Simulation summary

La4NS3 in Cmmm / DFT (r2SCAN) / R at λ = 450 nm: 15 % / R at λ = 550 nm: 7 % / R at λ = 633 nm: 44 % / R at λ = 650 nm: 51 %
Sn2TiO4 in P4_2/mbc, compare: mixture / PBEsol against the same mixture relaxed again / energy above the competing phase assemblage at the GGA-PBEsol level: -7 meV/atom
Ni5Lu3O12 in Ia-3d / r²SCAN+U shifted to the HSE06 gap / direct optical absorption coefficient α at λ = 589 nm: 12 per μm / ideal solar cell efficiency for a 0.5 μm thick absorber with direct absorption only: 23.4 %
InAlPdBa in R3m / PET-MAD-S 1.6 (machine-learned potential) (remark: without LO-TO splitting) / highest Γ-point phonon frequency: 263 1/cm
CuNi4Ge in C2/m / DFT (r2SCAN) / Vzz(Cu): 3.69 ×10²¹ V/m² / EFG asymmetry parameter η at the Cu site: 0.66 / absolute value of the nuclear quadrupole coupling constant of copper: 19.6 MHz / highest Cu NQR frequency: 10.5 MHz / Vzz(Ge): 3.51 ×10²¹ V/m² / EFG asymmetry parameter η at the Ge site: 0.08
Na2LiWO3H3 in R3 / DFT-PBEsol / V/N: 12.3 Å^3/atom
LaSrKBr6 in P-31c / r²SCAN+rVV10 shifted to the HSE06 gap / refractive index at 589 nm (E ⊥ c): 1.73 / refractive index at 589 nm for light polarized along c: 1.71
MoScO2 in C2/c / r²SCAN+U / G-modulus: 64 GPa / Young's modulus E: 167 GPa